DFT results

According to MS-PBEl, trigonal CrTiSiC3 (P3m1) has a cell volume V of 70.15 Å³ and a number of formula units Z of 1.

According to BEEF-vdW, Zr3NbAl2C2 (P3m1) has a cell volume V of 132.9 Å³, a number of atoms in the cell of 8 and a volume per atom of 16.62 Å³.

According to MACE-MPA-0 (machine-learned potential), Ru2P (Fm-3m) has a cell volume V (Z = 4) of 171.7 Å³.

According to DFT (r2SCAN), tetragonal SnSbAs (P4/nmm) has a cell volume V of 154.9 Å³ and a number of atoms in the cell of 6.

At the DFT-PBEsol level, Ag9NTe3 (Pm-3m) shows a cell volume V of 260.7 Å³ and a number of atoms in the cell of 13.

At the optB88-vdW level, rhombohedral InAl3As2Sb2 (R3m) shows a cell volume V (hexagonal axes, 24 atoms) of 676.1 Å³ and a volume per atom of 28.17 Å³.

According to DFT (r2SCAN), Y2ScFe6Os3B6 (R-3m) has a cell volume V (hexagonal axes, 54 atoms) of 644.8 Å³.

According to r2SCAN+rVV10, monoclinic Li4Ca3Si2N6 (C2/c) has a cell volume V (60 atoms) of 658.8 Å³.